O3-NaRhO2 in R-3m, rhombohedral was studied in PBE, where its conventional cell volume (hexagonal axes, Z = 3) equals 135.2 Å³.